{"formula": "perovskite potassium cobalt trifluoride", "sg": "Pm-3m, no. 221", "xc": "BEEF-vdW", "remark": "in its own antiferromagnetic order", "net magnetic moment [μB per formula unit]": 0.00}
{"formula": "TaCo3CuAs4", "sg": "P21/m", "xc": "r2SCAN+rVV10", "remark": "the magnetic order is undecided", "net magnetic moment [μB per formula unit]": 0.00}
{"formula": "Mg2GaCr3S8", "sg": "R-3m, no. 166", "xc": "r²SCAN", "net magnetic moment [μB per formula unit]": 0.00}
{"formula": "Zn3HfPN5", "sg": "Pmmn, no. 59", "xc": "r2SCAN+rVV10", "net magnetic moment [μB per formula unit]": 0.00}